Computed values

- Zr$_4$SiN$_2$ [Cmcm, #63]: r²SCAN energy above the convex hull 67 meV per atom, E$_{coh}$ per atom 6.71 eV per atom, density of states at the Fermi level 0.42 per eV per atom, bare electronic specific heat coefficient γ 6.93 mJ/(mol K²), mass density 6.50 g/cm³
- Rh$_2$IrSe$_6$ [C2/m, #12]: r²SCAN energy above the convex hull 13 meV per atom, E$_{coh}$ per atom 4.16 eV per atom, density of states at the Fermi level 0.20 per eV per atom, bare electronic specific heat coefficient γ 4.23 mJ/(mol K²), mass density 8.33 g/cm³, DFT+SOC formation energy -0.468 eV per atom
- NbGaAl [Cmcm, #63]: r²SCAN energy above the convex hull 74 meV per atom, E$_{coh}$ per atom 4.66 eV per atom, density of states at the Fermi level 0.32 per eV per atom, bare electronic specific heat coefficient γ 2.28 mJ/(mol K²), mass density 6.47 g/cm³
- InAlPBi [P-4m2]: r²SCAN lowest q = 0 optical phonon frequency ν$_{opt}$ (minus sign if imaginary) 32.82 cm-1, average linear thermal expansion coefficient at 300 K 5.375 ppm/K, mode-averaged Grüneisen parameter at T = 300 K 0.666, C$_p$(300 K) 92.20 J/(mol K), absolute entropy at 298.15 K 140.96 J/(mol K)
- Co6Rh [C2/m]: PBEsol+DMFT γ$_{el}$ 102.55 mJ/(mol K²)
- CaFeTeO$_6$ [P$\bar{3}$1c, #163]: r2SCAN+U (remark: Force constants that were fitted to randomly displaced supercells do give a clearly imaginary mode, which these waves may have missed) C$_V$ at 50 K 21.6 J/(mol K), C$_V$ at 100 K 63.0 J/(mol K), C$_V$ at 200 K 128.7 J/(mol K), C$_V$ at 298 K 166.5 J/(mol K), C$_V$ at 600 K 206.1 J/(mol K), C$_V$ at 1000 K 217.8 J/(mol K)
- TiVN$_2$ [R$\bar{3}$m, #166], ε$_{biax}$ = -1.5% in the (0001) plane: PBEsol+DMFT γ$_{el}$ 8.716 mJ/(mol K²)
- Y$_2$Pd$_5$Sn$_2$ [P4/mmm, #123]: r²SCAN energy above the convex hull 113 meV per atom, E$_{coh}$ per atom 4.67 eV per atom, density of states at the Fermi level 0.38 per eV per atom, bare electronic specific heat coefficient γ 8.01 mJ/(mol K²), mass density 8.87 g/cm³, DFT+SOC formation energy -0.749 eV per atom
- HfRuIrGa [F$\bar{4}$3m, #216]: PET-OMAD-S (machine-learned potential) lowest q = 0 optical phonon frequency ν$_{opt}$ (minus sign if imaginary) 167.1 cm-1, average linear thermal expansion coefficient at 300 K 7.387 ppm/K, mode-averaged Grüneisen parameter at T = 300 K 1.861, C$_p$(300 K) 95.88 J/(mol K), absolute entropy at 298.15 K 132.44 J/(mol K)
- ScTaIr2 [P4/mmm, No. 123]: r²SCAN energy above the convex hull 73 meV per atom, E$_{coh}$ per atom 7.37 eV per atom, density of states at the Fermi level 0.67 per eV per atom, bare electronic specific heat coefficient γ 6.28 mJ/(mol K²), mass density 15.56 g/cm³, DFT+SOC formation energy -0.807 eV per atom
- NaC$_3$H$_2$O$_3$N$_3$·H$_2$O [P$\bar{1}$, #2]: r2SCAN+rVV10 50 K vibrational entropy 15 J/(mol K), 100 K vibrational entropy 54 J/(mol K), 200 K vibrational entropy 126 J/(mol K), 298 K vibrational entropy 188 J/(mol K), 600 K vibrational entropy 339 J/(mol K), 1000 K vibrational entropy 484 J/(mol K)
- Mg4RhZn3 [P4/mmm]: r²SCAN energy above the convex hull 81 meV per atom, E$_{coh}$ per atom 2.31 eV per atom, density of states at the Fermi level 0.29 per eV per atom, bare electronic specific heat coefficient γ 5.52 mJ/(mol K²), mass density 5.02 g/cm³
- TaZrWMo [F-43m]: GGA-PBEsol lowest q = 0 optical phonon frequency ν$_{opt}$ (minus sign if imaginary) 154.9 cm-1, average linear thermal expansion coefficient at 300 K 6.623 ppm/K, mode-averaged Grüneisen parameter at T = 300 K 1.759, C$_p$(300 K) 99.28 J/(mol K), absolute entropy at 298.15 K 142.72 J/(mol K)
- LaRh2P2 [P4/nmm]: r²SCAN energy above the convex hull 2 meV per atom, E$_{coh}$ per atom 5.55 eV per atom, density of states at the Fermi level 0.50 per eV per atom, bare electronic specific heat coefficient γ 5.95 mJ/(mol K²), mass density 7.96 g/cm³
- Nb$_6$VRu$_5$ [Cmmm, #65]: r²SCAN energy above the convex hull 34 meV per atom, E$_{coh}$ per atom 6.50 eV per atom, density of states at the Fermi level 0.81 per eV per atom, bare electronic specific heat coefficient γ 22.9 mJ/(mol K²), mass density 9.83 g/cm³
- Ca$_4$Ag$_3$Au [P4/mmm, #123]: r²SCAN energy above the convex hull 32 meV per atom, E$_{coh}$ per atom 2.96 eV per atom, density of states at the Fermi level 0.77 per eV per atom, bare electronic specific heat coefficient γ 14.48 mJ/(mol K²), mass density 5.74 g/cm³, DFT+SOC formation energy -0.416 eV per atom
- LaCoBN [P4/nmm, #129], (100) surface plane, 9.2 Å thick film: PBEsol+DMFT γ$_{el}$ 3.248 mJ/(mol K²)
- CePr5N6 [C2/m]: r²SCAN energy above the convex hull 0.0 meV per atom, density of states at the Fermi level 0.23 per eV per atom, bare electronic specific heat coefficient γ 6.6 mJ/(mol K²), mass density 7.41 g/cm³
- CaLaMg [P4/nmm, #129]: r²SCAN energy above the convex hull 25 meV per atom, E$_{coh}$ per atom 2.63 eV per atom, density of states at the Fermi level 0.82 per eV per atom, bare electronic specific heat coefficient γ 5.82 mJ/(mol K²), mass density 3.27 g/cm³
- HgZn$_3$Te$_4$ [Pmn2$_1$, #31]: r2SCAN+rVV10 C$_V$ at 50 K 92.8 J/(mol K), C$_V$ at 100 K 153.6 J/(mol K), C$_V$ at 200 K 185.6 J/(mol K), C$_V$ at 298 K 192.8 J/(mol K), C$_V$ at 600 K 197.6 J/(mol K), C$_V$ at 1000 K 199.2 J/(mol K)
- Ti$_4$ZnN$_2$ [Cmcm, #63]: PBEsol+DMFT at 600 K with a fixed double counting magnetic-ion contribution to the states at the poorer edge of the DMFT gap (0 if there is no gap or a wide band sets it) 0.00 %, electronic heat capacity coefficient by DMFT 6.65 mJ/(mol K²)
- YMn3(BO3)4 [R3, No. 146]: r2SCAN+U 50 K vibrational entropy 12 J/(mol K), 100 K vibrational entropy 58 J/(mol K), 200 K vibrational entropy 180 J/(mol K), 298 K vibrational entropy 290 J/(mol K), 600 K vibrational entropy 552 J/(mol K), 1000 K vibrational entropy 780 J/(mol K)
- Ta$_3$Nb$_2$Rh [P4/mmm, #123]: PBEsol+DMFT γ$_{el}$ 13.758 mJ/(mol K²)
- NiGe$_3$P$_4$ [I$\bar{4}$2m, #121]: r²SCAN 50 K vibrational entropy 13.6 J/(mol K), 100 K vibrational entropy 52.8 J/(mol K), 200 K vibrational entropy 134.4 J/(mol K), 298 K vibrational entropy 198.4 J/(mol K), 600 K vibrational entropy 327.2 J/(mol K), 1000 K vibrational entropy 427.2 J/(mol K)